Simulation summary

Formula, Space group, Functional, Volume of the conventional unit cell (Z = 2) [Å³]
Nb2Sn4Sb, P4/mbm, DFT (r2SCAN), 319.1